Lu3TaO7 (P-1); r2SCAN meta-GGA; me* at 8° from [011] 1.1 mₑ; me* at 17° from [01−1] 2.5 mₑ
calcium borohydride diammoniate (Pbcn); r²SCAN+rVV10; electron effective mass me* along the a direction 0.60 mₑ; me*[001] 0.87 mₑ; electron effective mass along the b axis 0.92 mₑ
lanthanum sulfobromide (P21/c); r²SCAN+rVV10; me*[001] 0.60 mₑ; electron effective mass along the b axis 1.6 mₑ
Y7FeCl12 (R-3); r²SCAN+rVV10; effective mass of electrons in the (001) plane 8.6 mₑ; me*[001] 17 mₑ
MgCu2P4 (Fddd); r2SCAN meta-GGA; electron effective mass along the b axis 0.15 mₑ; me*[001] 0.21 mₑ; electron effective mass me* along the a direction 0.31 mₑ
CsTl2MgF5 (Immm); r2SCAN meta-GGA; electron effective mass me* along the a direction 0.43 mₑ; electron effective mass along the b axis 0.67 mₑ; me*[001] 1.2 mₑ
V6O7F5 (P1); r²SCAN+U; me* at 15° from [1−10] 0.86 mₑ; effective mass mn* for electrons 24° away from the a axis 4.5 mₑ; electron effective mass along a direction 4° from [001] 22 mₑ
Sr2HoRuO6 (P21/c); r2SCAN meta-GGA; electron effective mass along the b axis 0.61 mₑ; electron effective mass me* along the a direction 0.73 mₑ
RbNaV2O6 (C2/c); r2SCAN meta-GGA; effective electron mass at 3° to the ab-plane normal 6.6 mₑ; electron effective mass along the b axis 10 mₑ; effective mass mn* for electrons 3° away from the a axis 28 mₑ
Sr3MgBr8 (C222); r²SCAN+rVV10; me*[001] 0.38 mₑ; electron effective mass along the b axis 0.46 mₑ; electron effective mass me* along the a direction 0.46 mₑ
C12H10Cl2N2O6 (P-1); r²SCAN+rVV10; electron mass in a direction 4° away from the perpendicular to the b–c plane 0.92 mₑ; me*[001] 13 mₑ
C19H13ClN2 (P-1); r²SCAN+rVV10; me* (⊥ ac) 1.9 mₑ; electron mass in a direction 11° away from the perpendicular to the b–c plane 4.4 mₑ; electron effective mass along a direction 9° from [001] 6.1 mₑ
Rb3Ho2TmO6 (C2/m); r2SCAN meta-GGA; electron effective mass me* along the a direction 0.54 mₑ; electron effective mass along the b axis 0.54 mₑ; conduction-band effective mass normal to the (001) plane 0.65 mₑ
Ba2IrO4 (P21/c); r2SCAN meta-GGA; electron effective mass along the b axis 41 mₑ; conduction-band effective mass normal to the (001) plane 44 mₑ
FrMoBr6 (C2/c); r²SCAN+U+rVV10; electron effective mass along the b axis 1.1 mₑ; effective mass mn* for electrons 19° away from the a axis 2.3 mₑ; effective electron mass at 19° to the ab-plane normal 3.7 mₑ
vanadium trifluoride oxide (Pna21); r²SCAN+rVV10; electron effective mass along the b axis 20 mₑ; me*[001] 28 mₑ; electron effective mass me* along the a direction 29 mₑ
La2NI3 (C2/m); r²SCAN+rVV10; electron effective mass along the b axis 0.83 mₑ; effective mass mn* for electrons 19° away from the a axis 1.8 mₑ; effective electron mass at 19° to the ab-plane normal 3.0 mₑ
C12H12Cu2O4S4 (P21/c); r²SCAN+rVV10; electron effective mass along a direction 9° from [001] 2.8 mₑ; electron effective mass along the b axis 4.1 mₑ; electron mass in a direction 9° away from the perpendicular to the b–c plane 12 mₑ
PaS2Br2 (C2/m); r²SCAN+rVV10; electron effective mass along the b axis 2.0 mₑ; electron effective mass me* along the a direction 2.4 mₑ; conduction-band effective mass normal to the (001) plane 7.9 mₑ
BaAg2SiSe2S2 (C2); r²SCAN+rVV10; electron effective mass along a direction 7° from [001] 0.19 mₑ; electron effective mass along the b axis 0.20 mₑ; electron mass in a direction 7° away from the perpendicular to the b–c plane 0.32 mₑ
praseodymium diarsenide (P21/c); r2SCAN meta-GGA; electron mass in a direction 21° away from the perpendicular to the b–c plane 0.22 mₑ; electron effective mass along the b axis 0.48 mₑ; me* at 2° from [10−1] 1.0 mₑ
C14H12ClNO3S (P-1); r²SCAN+rVV10; me* at 16° from [110] 3.5 mₑ; me* at 10° from [1−10] 10 mₑ
lutetium(III) fluoride (P-3m1); r2SCAN meta-GGA; effective mass of electrons in the (001) plane 0.52 mₑ; me*[001] 0.55 mₑ
double perovskite Ca2CrTaO6; r²SCAN+U; electron effective mass along the b axis 0.72 mₑ; electron effective mass me* along the a direction 0.72 mₑ; conduction-band effective mass normal to the (001) plane 2.3 mₑ